Simulation summary

Al4 Ga1 N10 Sc4 Y1 (C2, monoclinic) / PBEsol / volume of the unit cell: 409.5 Å³ / number of atoms in the cell: 40 / volume per atom: 10.24 Å³
Mo2 Nb1 Ti1 (Imm2, orthorhombic) / MACE-MPA-0 (machine-learned potential) / volume of the unit cell: 131.1 Å³ / number of formula units Z: 2
Na2 Rb1 Se4 Ta1 (I-42m, tetragonal) / PBEsol / volume of the unit cell: 496.2 Å³ / number of formula units Z: 2 / volume per atom: 31.01 Å³
Ir1 Mn1 Ti1 Zn1 (F-43m, cubic) / r2SCAN / volume of the unit cell: 229.6 Å³ / number of formula units Z: 4
Mg3 Si2 (P4/mbm, tetragonal) / BEEF-vdW / volume of the unit cell: 191.3 Å³ / number of atoms in the cell: 10
Bi2 Ca1 O1 Ti2 (P4/mmm, tetragonal) / r2SCAN / volume of the unit cell (6 atoms): 133.9 Å³ / volume per atom: 22.31 Å³
Fe1 O2 (I-42d, tetragonal) / HSE06 / volume of the unit cell (Z = 4): 183.4 Å³
LiBeAsO3 (P21) / HSE06 / volume of the unit cell: 140.5 Å³ / number of atoms in the cell: 12 / volume per atom: 11.71 Å³